Q: What does r²SCAN give for hexagonal ReB3 (space group P-6m2)?
A: The total spin moment is 0.00 μB per formula unit.

Task: estimate the r²SCAN result for orthorhombic Fe4Pt3Pd (space group Pmmm).
Answer: total spin moment 14.15 μB per formula unit

Q: What does r2SCAN+rVV10 give for triclinic La2ZnNiS6 (space group P-1)?
A: The total spin moment is 0.00 μB per formula unit.

Q: What does optB86b-vdW give for tetragonal NpPd2Ge2 (space group I4/mmm) (remark: other calculations of this phase find no net moment)?
A: The total spin moment is 3.81 μB per formula unit.

Task: estimate the GGA-PBEsol result for stannite Cu2MnSnSe4 (space group I-42m) (remark: other calculations of this phase find no net moment).
Answer: total spin moment 4.70 μB per formula unit

Q: What does r2SCAN+U+rVV10 give for orthorhombic TiO(NO3)2 (space group Imm2)?
A: The total spin moment is 0.00 μB per formula unit.

Q: What does r²SCAN give for rhombohedral NaVN2 (space group R3)?
A: The total spin moment is 0.00 μB per formula unit.

Q: What does r²SCAN give for triclinic Hf5O9S (space group P-1)?
A: The total spin moment is 0.00 μB per formula unit.

Task: estimate the PBE+U result for cubic Eu6Zn15Al8Si (space group Fm-3m).
Answer: total spin moment 0.00 μB per formula unit

Q: What does r2SCAN+U give for monoclinic Li5Al3Mo2O10 (space group C2/m)?
A: The total spin moment is 0.00 μB per formula unit.

Q: What does r2SCAN+rVV10 give for monoclinic LuSe2 (space group P21/c)?
A: The total spin moment is 0.00 μB per formula unit.

Q: What does PBE+U give for rhombohedral Cs2MnI6O18 (space group R-3) (remark: another spin order may be lower)?
A: The total spin moment is 3.00 μB per formula unit.